{"compound": "ordered ZrIn0.8Ga0.2", "space_group": "P4/mmm, tetragonal", "method": "DFT-r2SCAN", "L* value": 74, "a*": 3, "CIELAB b* (+ yellow, − blue)": 0.00, "CIELAB chroma C*": 3}
{"compound": "SmTiO3", "space_group": "Pnma, orthorhombic", "method": "DFT-HSE06", "remark": "4f moments left out", "magnitude of the largest Ti magnetic moment within atomic spheres [Bohr magnetons]": 0.68}
{"compound": "Zr2CuSb3", "space_group": "P-4m2, tetragonal", "system": "(001) slab", "method": "DFT-r2SCAN", "workfunction [eV]": 4.66}
{"compound": "SrAu3Sn2", "space_group": "C2/m, monoclinic", "system": "(001) slab, 13.2 Å thick layer", "method": "PET-MAD-S 1.6 (machine-learned potential)", "surface energy σ [J/m2]": 0.64}